First-principles data

r2SCAN meta-GGA gives LaCuAsO (P4/nmm) an E_above_hull of 0.0 meV/atom, a cohesive energy (E$_{coh}$) of 5.32 eV atom⁻¹, a D(E$_F$) of 0.38 per eV per atom, a band-structure Sommerfeld coefficient γ$_{band}$ of 3.56 mJ/(mol K²) and a theoretical density of 6.77 g/cc.

r2SCAN meta-GGA predicts that Y$_2$Ni$_5$C$_3$ (P4/mbm) has an E_above_hull of 0.0 meV/atom, a cohesive energy (E$_{coh}$) of 5.80 eV atom⁻¹, a D(E$_F$) of 0.30 per eV per atom, a band-structure Sommerfeld coefficient γ$_{band}$ of 7.1 mJ/(mol K²) and a theoretical density of 6.63 g/cc.

r2SCAN meta-GGA gives NiRhZnGe (I-4m2) an E_above_hull of 93 meV/atom, a cohesive energy (E$_{coh}$) of 4.19 eV atom⁻¹, a D(E$_F$) of 0.35 per eV per atom, a band-structure Sommerfeld coefficient γ$_{band}$ of 3.32 mJ/(mol K²) and a theoretical density of 9.74 g/cc.

r2SCAN+rVV10 gives La5PtTe4 (I4/mmm) an E_above_hull of 45 meV/atom, a cohesive energy (E$_{coh}$) of 5.41 eV atom⁻¹, a D(E$_F$) of 0.75 per eV per atom, a band-structure Sommerfeld coefficient γ$_{band}$ of 17.6 mJ/(mol K²), a theoretical density of 7.13 g/cc and a heat of formation with spin-orbit effects included of -1.668 eV atom⁻¹.

r2SCAN meta-GGA gives ZrMn2BC (Cmcm) an E_above_hull of 122 meV/atom, a cohesive energy (E$_{coh}$) of 5.66 eV atom⁻¹, a D(E$_F$) of 0.42 per eV per atom, a band-structure Sommerfeld coefficient γ$_{band}$ of 4.95 mJ/(mol K²) and a theoretical density of 6.69 g/cc.

r2SCAN+U gives CrSnO$_2$ (P6$_3$/mmc) an E_above_hull of 96 meV/atom, a D(E$_F$) of 0.09 per eV per atom, a band-structure Sommerfeld coefficient γ$_{band}$ of 0.84 mJ/(mol K²), a theoretical density of 6.33 g/cc and a heat of formation with spin-orbit effects included of -1.753 eV atom⁻¹.

r2SCAN meta-GGA predicts that Pr2PdGa12 (P4/nbm) has an E_above_hull of 0.0 meV/atom, a D(E$_F$) of 0.25 per eV per atom, a band-structure Sommerfeld coefficient γ$_{band}$ of 8.7 mJ/(mol K²) and a theoretical density of 7.07 g/cc.

r2SCAN+rVV10 predicts that TaWTe$_4$ (Pmn2$_1$) has an E_above_hull of 9 meV/atom, a cohesive energy (E$_{coh}$) of 4.72 eV atom⁻¹, a D(E$_F$) of 0.37 per eV per atom, a band-structure Sommerfeld coefficient γ$_{band}$ of 5.28 mJ/(mol K²), a theoretical density of 9.28 g/cc and a heat of formation with spin-orbit effects included of -0.256 eV atom⁻¹.

r2SCAN meta-GGA predicts that Sr$_4$Cu$_3$Al (Pmm2) has an E_above_hull of 88 meV/atom, a cohesive energy (E$_{coh}$) of 2.87 eV atom⁻¹, a D(E$_F$) of 0.73 per eV per atom, a band-structure Sommerfeld coefficient γ$_{band}$ of 13.68 mJ/(mol K²) and a theoretical density of 3.98 g/cc.

r2SCAN meta-GGA gives BaIr4Sn6 (I-42m) an E_above_hull of 0.0 meV/atom, a cohesive energy (E$_{coh}$) of 4.97 eV atom⁻¹, a D(E$_F$) of 0.21 per eV per atom, a band-structure Sommerfeld coefficient γ$_{band}$ of 5.4 mJ/(mol K²), a theoretical density of 10.97 g/cc and a heat of formation with spin-orbit effects included of -0.402 eV atom⁻¹.

r2SCAN meta-GGA gives ScAuAl$_2$ (Cmcm) an E_above_hull of 5 meV/atom, a cohesive energy (E$_{coh}$) of 4.33 eV atom⁻¹, a D(E$_F$) of 0.32 per eV per atom, a band-structure Sommerfeld coefficient γ$_{band}$ of 2.96 mJ/(mol K²), a theoretical density of 6.90 g/cc and a heat of formation with spin-orbit effects included of -0.697 eV atom⁻¹.

r2SCAN meta-GGA gives Ca2Au2Sn3 (C2/m) an E_above_hull of 133 meV/atom, a cohesive energy (E$_{coh}$) of 3.53 eV atom⁻¹, a D(E$_F$) of 0.47 per eV per atom, a band-structure Sommerfeld coefficient γ$_{band}$ of 7.70 mJ/(mol K²), a theoretical density of 7.93 g/cc and a heat of formation with spin-orbit effects included of -0.561 eV atom⁻¹.

r2SCAN meta-GGA gives Ta$_2$IrGa$_3$ (P6$_3$/mmc) an E_above_hull of 35 meV/atom, a cohesive energy (E$_{coh}$) of 5.67 eV atom⁻¹, a D(E$_F$) of 0.42 per eV per atom, a band-structure Sommerfeld coefficient γ$_{band}$ of 5.94 mJ/(mol K²), a theoretical density of 13.93 g/cc and a heat of formation with spin-orbit effects included of -0.412 eV atom⁻¹.

r2SCAN meta-GGA gives Ta$_2$NiPt$_9$ (P4/mmm) an E_above_hull of 8 meV/atom, a cohesive energy (E$_{coh}$) of 6.53 eV atom⁻¹, a D(E$_F$) of 0.45 per eV per atom, a band-structure Sommerfeld coefficient γ$_{band}$ of 12.6 mJ/(mol K²), a theoretical density of 19.74 g/cc and a heat of formation with spin-orbit effects included of -0.542 eV atom⁻¹.

r2SCAN+rVV10 predicts that CaC12 (P6/mmm) has an E_above_hull of 28 meV/atom, a cohesive energy (E$_{coh}$) of 7.32 eV atom⁻¹, a D(E$_F$) of 0.19 per eV per atom, a band-structure Sommerfeld coefficient γ$_{band}$ of 5.7 mJ/(mol K²) and a theoretical density of 2.48 g/cc.

r2SCAN+rVV10 gives SnGeTe3 (P-31m) an E_above_hull of 0.0 meV/atom, a cohesive energy (E$_{coh}$) of 3.17 eV atom⁻¹, a D(E$_F$) of 0.43 per eV per atom, a band-structure Sommerfeld coefficient γ$_{band}$ of 5.10 mJ/(mol K²), a theoretical density of 6.00 g/cc and a heat of formation with spin-orbit effects included of -0.157 eV atom⁻¹.

r2SCAN meta-GGA predicts that La8MgCo4 (C2/m) has an E_above_hull of 105 meV/atom, a cohesive energy (E$_{coh}$) of 3.97 eV atom⁻¹, a D(E$_F$) of 0.81 per eV per atom, a band-structure Sommerfeld coefficient γ$_{band}$ of 24.7 mJ/(mol K²) and a theoretical density of 5.86 g/cc.

r2SCAN meta-GGA gives MgZr$_3$Co$_4$ (R-3m) an E_above_hull of 12 meV/atom, a cohesive energy (E$_{coh}$) of 4.95 eV atom⁻¹, a D(E$_F$) of 0.38 per eV per atom, a band-structure Sommerfeld coefficient γ$_{band}$ of 7.20 mJ/(mol K²) and a theoretical density of 7.06 g/cc.

r2SCAN meta-GGA gives NbVCAs (P-3m1) an E_above_hull of 52 meV/atom, a cohesive energy (E$_{coh}$) of 6.05 eV atom⁻¹, a D(E$_F$) of 0.46 per eV per atom, a band-structure Sommerfeld coefficient γ$_{band}$ of 4.32 mJ/(mol K²) and a theoretical density of 7.32 g/cc.

r2SCAN meta-GGA predicts that La$_3$NiPd$_2$Sn$_3$ (P-62m) has an E_above_hull of 0.0 meV/atom, a cohesive energy (E$_{coh}$) of 4.71 eV atom⁻¹, a D(E$_F$) of 0.23 per eV per atom, a band-structure Sommerfeld coefficient γ$_{band}$ of 4.77 mJ/(mol K²), a theoretical density of 8.23 g/cc and a heat of formation with spin-orbit effects included of -0.889 eV atom⁻¹.

r2SCAN meta-GGA gives V$_2$W (Fd-3m) an E_above_hull of 8 meV/atom, a cohesive energy (E$_{coh}$) of 5.82 eV atom⁻¹, a D(E$_F$) of 0.48 per eV per atom, a band-structure Sommerfeld coefficient γ$_{band}$ of 3.42 mJ/(mol K²), a theoretical density of 11.25 g/cc and a heat of formation with spin-orbit effects included of -0.043 eV atom⁻¹.

r2SCAN meta-GGA gives La$_6$Ni$_3$Cu (P2$_1$/m) an E_above_hull of 55 meV/atom, a cohesive energy (E$_{coh}$) of 4.30 eV atom⁻¹, a D(E$_F$) of 0.92 per eV per atom, a band-structure Sommerfeld coefficient γ$_{band}$ of 21.7 mJ/(mol K²) and a theoretical density of 6.39 g/cc.

r2SCAN meta-GGA gives Pr12Re5C15 (P-62m) (remark: 4f levels left out) an E_above_hull of 0.0 meV/atom, a D(E$_F$) of 0.21 per eV per atom, a band-structure Sommerfeld coefficient γ$_{band}$ of 15.7 mJ/(mol K²), a theoretical density of 8.09 g/cc and a heat of formation with spin-orbit effects included of -0.355 eV atom⁻¹.

r2SCAN+U predicts that LaZnNiFeO6 (Cm) has an E_above_hull of 132 meV/atom, a D(E$_F$) of 0.04 per eV per atom, a band-structure Sommerfeld coefficient γ$_{band}$ of 1.0 mJ/(mol K²) and a theoretical density of 6.48 g/cc.